Computed values

Compound & Space group & Theory & Computed Eg (direct) [eV] & Computed Eg (with SOC) [eV] & Computed direct band gap with SOC [eV] \\
\hline
tetragonal Ag2LiSbSe4 & I-4, No. 82 & hybrid DFT (HSE06) & 1.17 & 1.11 & 1.11 \\